DFT results

- Mo₂Mn₃Ni (space group No. 194): r²SCAN B_0 159 GPa
- Pd₈AlSi₂ (space group No. 12): r²SCAN mean Pd Bader volume 16.7 Å^3, mean Al Bader volume 6.4 Å^3, mean Si Bader volume 9.8 Å^3
- Sc₂Ta₂BC₂ (space group No. 1): SevenNet-0 (machine-learned potential) (remark: without LO-TO splitting) ω_max(Γ) 632 1/cm
- Y₅Au₄Al (space group No. 123): GGA-PBEsol C33 121.8 GPa, C44 40.63 GPa, ν (Hill average) 0.324, v_L (polycrystal) 3.826 km/s, aggregate shear-wave velocity V_S 1.951 km/s, elastic Debye temperature θ_D 230.6 K
- BaMgZnAl₂ (space group No. 44): r²SCAN Ba 5d partial density of states at the Fermi level per eV per Ba atom 0.67, Zn 3d partial density of states at the Fermi level per eV per Zn atom 0.009, Al 3p partial density of states at the Fermi level per eV per Al atom 0.43
- Cu2TiTe3 (space group C2/m), electrons: HSE06+SOC thermopower at 300 K for a doping level of 1e+18 cm⁻³ -539 uV/K, thermopower at 300 K for a doping level of 1e+19 cm⁻³ -349 uV/K, thermopower at 300 K for a doping level of 1e+20 cm⁻³ -159 uV/K, thermopower at 300 K for a doping level of 1e+21 cm⁻³ -23 uV/K
- CuNi₅Br₁₂ (space group No. 12): r2SCAN+U+rVV10 energy above the convex hull 11 meV atom⁻¹, mass density 5.12 g cm⁻³
- monolayer GeSe on Cd(0001): r2SCAN+rVV10 ideal work of separation (unrelaxed) 0.540 J/m^2, interlayer distance 3.189 Å, contact work function 3.899 eV, vacuum level (VL) shift due to the added sheet 0.160 eV
- CaPdP₂O₇(001) surface (space group No. 74), a half layer of Pd termination above 2 O: r²SCAN workfunction 6.17 eV
- Ti₂MnAu (space group No. 123): r²SCAN d ln μ/d ln V of the magnetic moment μ 1.28, B 116 GPa
- SmGaSb₂ (space group No. 20): r2SCAN+rVV10 Sm 5d partial density of states at the Fermi level per eV per Sm atom 0.13, Ga 4s partial density of states at the Fermi level per eV per Ga atom 0.026, Ga 4p partial density of states at the Fermi level per eV per Ga atom 0.12, Sb 5s partial density of states at the Fermi level per eV per Sb atom 0.018, Sb 5p partial density of states at the Fermi level per eV per Sb atom 0.24
- Y2Co2AlSn3 (space group Cm): r²SCAN unscreened Drude ħω_p 3.10 eV, minimum Drude plasma frequency over polarization directions 2.31 eV, lowest plasmon excitation energy 15.23 eV, solar absorptance α_s (opaque) 48 %, VLT (10 nm film) 22 %, hyperbolic window width 0.00 eV
- Pu₂VCl₈ (space group No. 12): r2SCAN+U+rVV10 site-resolved magnetic moment (Pu) 4.69 μB, site-resolved magnetic moment (V) 2.49 μB
- BaCa₃Se₄ (space group No. 65): r²SCAN V/N 28.9 A^3/atom
- CaBi₂Te₄ (space group No. 166): r2SCAN+SOC (remark: The undoped crystal's own electrons and holes change the coefficient by 10 μV/K or more up to 10¹⁸ per cm³ at 300 K, up to 10¹⁹ at 600 K and up to 10²⁰ at 900 K, and the second set's often at heavier doping and lower temperature too. Those values, of which some even have their sign reversed, hang on the gap, and on giving electrons and holes the same relaxation time. r2SCAN usually makes a gap too narrow. HSE06 gives these bands a gap of 0.16 eV) thermopower S (undoped, a direction, 300 K) -91 uV/K, thermopower S (undoped, a direction, 600 K) -65 uV/K, thermopower S (undoped, a direction, 900 K) -56 uV/K, intrinsic Seebeck coefficient along the c axis at 300 K -124 uV/K
- CsNaY₃(O₂)F₉ (space group No. 40), element: O: the Bethe-Salpeter equation for an X-ray absorption spectrum (on r2SCAN's bands) O K-edge XANES first-peak cross section (BSE) 6.06 Mb
- Sc6BSe5 (space group C2/m): r²SCAN d_NN(Sc–B) 2.40 Å, d_NN(Sc–Se) 2.70 Å
- melt-quenched amorphous (Ta₂O₅)₀.₅₆(Nb₂O₅)₀.₄₄: r2SCAN+rVV10 (remark: a learned potential made the glass) ρ 5.855 g cm⁻³, Young's modulus E 78.641 GPa, average number of nearest neighbors per cation 5.548, mean nearest-neighbour bond distance 1.958 Å, per-atom formation energy -2.942 eV per atom
- K3CmSi2O7 (space group P63/mmc): r²SCAN electron density-of-states effective mass 0.38 m_0, conduction band effective density of states N_c at 300 K 5.9e+18 per cm³, CB1–CB2 separation within the CBM spin channel 0.51 eV, energy distance to the bottom of the conduction band of opposite spin 0.06 eV, effective mass of holes 6.4 m_0, valence-band density-of-states effective mass 7.5 m_0
- Ga₂TcCl₆ (space group No. 225): r²SCAN mass density 3.30 g cm⁻³, energy above the convex hull of competing phases 264 meV atom⁻¹, E_coh 3.10 eV per atom
- KSmP₂S₇ (space group No. 14): r²SCAN d_NN(P–S) 2.00 Å, d_NN(Sm–S) 2.84 Å, d_NN(K–S) 3.27 Å
- Ca₉CdO₁₀ (space group No. 12), Li_Cd: DD-RSH-CAM (remark: further charges may be stable) (−/0) thermodynamic transition level above the valence band edge 1.65 eV, (−/0) thermodynamic transition level below the conduction band edge 4.85 eV
- BaAu₂SnS₄ (space group No. 20), Cr_Sn: HSE06 (remark: further charges may be stable) (−/0) thermodynamic transition level above the valence band edge 0.44 eV, (−/0) thermodynamic transition level below the conduction band edge 1.04 eV, (2−/−) thermodynamic transition level above the valence band edge 1.46 eV, (2−/−) thermodynamic transition level below the conduction band edge 0.02 eV
- Sr₃Si₂P₄ (space group No. 15), free holes: r2SCAN+SOC (remark: The undoped crystal's own electrons and holes change the coefficient by 10 μV/K or more up to 10¹⁸ per cm³ at 900 K, and the second set's often at heavier doping and lower temperature too. Those values hang on the gap, and on giving electrons and holes the same relaxation time. r2SCAN usually makes a gap too narrow. HSE06 gives these bands a gap of 1.56 eV) peak τ-scaled power factor σS²/τ at 300 K 9.3 ×10¹⁰ W/(m K² s), peak τ-scaled power factor σS²/τ at 600 K 17 ×10¹⁰ W/(m K² s), peak τ-scaled power factor σS²/τ at 900 K 23 ×10¹⁰ W/(m K² s)